DFT results

Hf6Nb2Mn11 [P-6m2, no. 187] by r2SCAN → net moment 0.0 μB/atom
Ru2Co3 [C2/m, no. 12], (100) surface plane, t_film = 3.6 Å by r2SCAN → net moment 2.0 μB/atom
HfCrGe2 [Pbam, no. 55] by r2SCAN → net moment 0.0 μB/atom
Cs3CaCr2Br9 [P-3m1, no. 164] by r2SCAN+U+rVV10 → net moment 0.5 μB/atom